First-principles data

## Ta₃SBr₇ (Cm), +1.5% uniaxial strain along [010]
rev-vdW-DF2 results
cell volume per atom: 25.2 Å³ per atom

## Pb₂Cd₃SeTe₄ (I4mm), at 6 GPa
SOGGA11 results
cell volume per atom: 26.6 Å³ per atom

## CdSn₂Se₂Te (P3m1), +1.5% biaxial strain in the (0001) plane
PBEsol results
cell volume per atom: 26.8 Å³ per atom

## Nb₂Sn (Cmmm)
HISS+SOC results
cell volume per atom: 18.7 Å³ per atom